Simulation summary

We ran rigid-ion Morse (force field) on BaSrTi2O6 (Amm2, no. 38) (remark: doubtful) and found that its unit cell volume is 249.0 Å³ and its number of atoms in the cell is 20. We ran RPBE on rock-salt TaC (Fm-3m, no. 225) and found that its unit-cell volume is 90.94 Å³, its number of formula units Z is 4 and its volume per atom is 11.37 Å³. When La2RuAlO6 (Fm-3m, no. 225) is calculated with LAK, the cell volume V (40 atoms) is 478.9 Å³ and the volume per atom is 11.97 Å³. When AgPF4 (P4/mmm, no. 123) is calculated with PBEsol+D3(BJ), the volume of the unit cell (Z = 1) is 73.28 Å³ and the volume per atom is 12.21 Å³. When Cd2HgZnSe4 (Ima2, no. 46) is calculated with PET-OMat-S (machine-learned potential), the cell volume is 911.2 Å³ and the number of atoms in the cell is 32. When CsW2N6 (Fd-3m, no. 227) is calculated with PBEsol, the cell volume is 1207 Å³ and the number of atoms in the cell is 72. We ran r²SCAN on GaRhO3 (P6_3/mmc, no. 194) and found that its unit cell volume (Z = 2) is 103.9 Å³ and its volume per atom is 10.39 Å³. When HfZrGeSiS8 (I-4, no. 82) is calculated with MACE-MPA-0 (machine-learned potential), the cell volume V is 456.4 Å³ and the number of formula units Z is 2. We ran SevenNet-l3i5 (machine-learned potential) on Pd2SbHg (Fm-3m, no. 225) and found that its unit cell volume is 303.3 Å³ and its number of formula units Z is 4. When ZnCNi3 (Pm-3m) is calculated with r²SCAN, the unit cell volume (5 atoms) is 52.19 Å³ and the volume per atom is 10.44 Å³. When AlB6N4P3 (R3m) is calculated with MACE-MPA-0 (machine-learned potential), the unit cell volume (hexagonal axes) is 374.8 Å³, the number of formula units Z is 3 and the volume per atom is 8.924 Å³. We ran PET-OMat-S (machine-learned potential) on Rh2CoNiAl4 (P4mm) and found that its cell volume V is 101.6 Å³, its number of atoms in the cell is 8 and its volume per atom is 12.71 Å³.